Simulation summary

elpasolite Cs2NaInF6; r²SCAN; average self-force constant of Cs 46 N/m; average self-force constant of Na 46 N/m; average self-force constant of In 345 N/m; average self-force constant of F 83 N/m
cubic VIr3 [Pm-3m]; r²SCAN; average self-force constant of V 136 N/m; average self-force constant of Ir 253 N/m
3R-WSe2; r²SCAN+rVV10; average self-force constant of W 374 N/m; average self-force constant of Se 206 N/m
monoclinic Rb2Hg2PdBr8 [C2/m]; r²SCAN+rVV10; average self-force constant of Rb 26 N/m; average self-force constant of Hg 109 N/m; average self-force constant of Pd 190 N/m; average self-force constant of Br 68 N/m
monoclinic K2ThSeS2 [C2/m]; r²SCAN+rVV10; average self-force constant of K 39 N/m; average self-force constant of Th 184 N/m; average self-force constant of Se 86 N/m; average self-force constant of S 84 N/m
Ba2IrTaO6 [Fm-3m]; r²SCAN; average self-force constant of Ba 118 N/m; average self-force constant of Ir 491 N/m; average self-force constant of Ta 485 N/m; average self-force constant of O 207 N/m
orthorhombic Cs2WS4 [Pnma]; r²SCAN+rVV10; average self-force constant of Cs 29 N/m; average self-force constant of W 569 N/m; average self-force constant of S 149 N/m
orthorhombic Na2UTeO7 [Ama2]; r²SCAN; average self-force constant of Na 41 N/m; average self-force constant of U 694 N/m; average self-force constant of Te 725 N/m; average self-force constant of O 216 N/m
triclinic Ag2S2O7 [P-1]; r²SCAN; average self-force constant of Ag 42 N/m; average self-force constant of S 1183 N/m; average self-force constant of O 363 N/m
monoclinic BiScS3 [P21/m]; r²SCAN+rVV10; average self-force constant of Bi 113 N/m; average self-force constant of Sc 130 N/m; average self-force constant of S 102 N/m
trigonal MgCd2O3 [P-3m1]; r²SCAN; average self-force constant of Mg 126 N/m; average self-force constant of Cd 149 N/m; average self-force constant of O 129 N/m
orthorhombic Mg3MnN4 [Pmn21]; r²SCAN; average self-force constant of Mg 155 N/m; average self-force constant of Mn 614 N/m; average self-force constant of N 241 N/m
trigonal Hf2ZrC3 [P-3m1]; r²SCAN; average self-force constant of Hf 286 N/m; average self-force constant of Zr 286 N/m; average self-force constant of C 219 N/m
rhombohedral Sc2Se3 [R-3]; r²SCAN; average self-force constant of Sc 116 N/m; average self-force constant of Se 103 N/m
hexagonal perovskite Ba5Ta4O15; r²SCAN; average self-force constant of Ba 113 N/m; average self-force constant of Ta 545 N/m; average self-force constant of O 198 N/m
half-Heusler FeZrTe; r²SCAN; average self-force constant of Fe 177 N/m; average self-force constant of Zr 197 N/m; average self-force constant of Te 199 N/m